Q: What does r²SCAN give for cubic YAu2Zn (Fm-3m)?
A: The ħω_p is 6.93 eV, the root-mean-square Fermi velocity is 8.80 ×10⁵ m/s and the ρλ is 9.56 ×10⁻¹⁶ Ω m².

Task: estimate the r2SCAN+U result for tetragonal CrSnIrO6 (P42nm).
Answer: Vzz(Cr) 2.02 ×10²¹ V/m², magnitude of the Cr quadrupole coupling constant 7.32 MHz, highest nuclear quadrupole resonance frequency of chromium 3.70 MHz, Vzz(Sn) 8.46 ×10²¹ V/m² and ηQ(Sn) 0.28